Calculated properties

At the G0W0 with the Wannier-Mott model (from r2SCAN) level, LiCd$_7$PdRh$_{15}$O$_{32}$ (space group No. 160) (remark: with the binding by the Wannier-Mott model) shows a calculated optical band gap (G0W0-BSE) of 0.88 eV. At the G0W0 with the Bethe-Salpeter equation (from r2SCAN) level, Na$_7$NbSiSe$_8$ (space group No. 1) shows a calculated optical band gap (G0W0-BSE) of 2.47 eV, a lowest G₀W₀-BSE excitation energy at Q = 0 of 2.49 eV and a calculated exciton binding energy included in the optical gap of 0.82 eV. At the G0W0 with the Bethe-Salpeter equation (from r2SCAN) level, Tl$_4$TeO$_5$ (space group No. 2) (remark: estimated for the indirect exciton, with the direct one at 2.62 eV) shows a calculated optical band gap (G0W0-BSE) of 2.51 eV. At the G0W0 with the Wannier-Mott model (from r2SCAN) level, Si5As3H (space group C2/m) (remark: with the binding by the Wannier-Mott model) shows a calculated optical band gap (G0W0-BSE) of 1.77 eV. At the G0W0 with the Bethe-Salpeter equation (from r2SCAN) level, Na$_2$HfS$_3$ (space group No. 12) (remark: estimated for the indirect exciton, with the direct one at 3.42 eV) shows a calculated optical band gap (G0W0-BSE) of 3.29 eV. At the G0W0 with the Bethe-Salpeter equation (from r2SCAN) level, Li$_4$ZrTiO$_6$ (space group No. 12) (remark: estimated for the indirect exciton, with the direct one at 4.23 eV) shows a calculated optical band gap (G0W0-BSE) of 4.14 eV.